1. Co5Pt [P2/m]: DFT-PBEsol (remark: another spin order may be lower) total magnetic moment 8.79 μB per formula unit
2. beta-MgCl2 [P-3m1]: r²SCAN+rVV10 total magnetization per formula unit 0.00 μ_B
3. barium iridium fluoride BaIrF6 [R-3]: DFT-r2SCAN net moment per formula unit 1.00 μB
4. potassium niobium molybdenum fluoride KNb2MoF6 [R-3m]: r²SCAN+U (remark: the magnetic order is undecided) total magnetic moment 0.1 μB per formula unit
5. PdGeF6 [R-3]: DFT-r2SCAN total magnetic moment 0.00 μB/formula unit
6. HgReF6 [P-1]: r²SCAN+rVV10 net magnetic moment 1.00 μB/formula unit
7. Mg3Ti5C2O4 [R-3m]: DFT-r2SCAN magnetic moment per formula unit 0.00 μB
8. potassium copper selenide KCu3Se2 [R3m]: DFT-r2SCAN net moment 0.00 μB/formula unit
9. Sr2FeTeO6 [Fm-3m]: DFT-PBEsol (remark: another spin order may be lower) total spin moment per formula unit 4.11 μB
10. tantalum oxide Ta19O20 [I41/amd]: DFT-r2SCAN magnetic moment 0.00 μB/formula unit
11. Y2AsI2 [R-3m]: vdW-DF-cx magnetic moment 0.00 μB/formula unit
12. hafnium tin tungsten selenide HfSnWSe6 [P-31m]: r²SCAN+rVV10 (remark: the magnetic order is undecided) net magnetic moment 0.00 μB per formula unit